DFT results

Crystal & Symmetry & Case & expt. & Functional & Remark & Result \\
\hline
orthorhombic CdNH2I & Pmma & - & - & r2SCAN+rVV10 & - & energy of formation -0.45 eV per atom \\
a-As45Se21S34 & - & - & - & r2SCAN with HSE06's shift & a learned potential made the glass; this method failed a lab check: Tauc gap, between like materials & theoretical Tauc gap 1.743 eV \\
cubic Fe & Fm-3m & pressure: 5 GPa & Fe (bcc, Im-3m) at ambient pressure: bulk modulus 160 GPa & GGA-PBEsol & doubtful & bulk modulus 343 GPa \\
Ce3N2Te2 & C2/m & - & - & r²SCAN & - & nearest neighbours (Ce–N) 2.25 Å; nearest neighbours (Ce–Te) 3.14 Å \\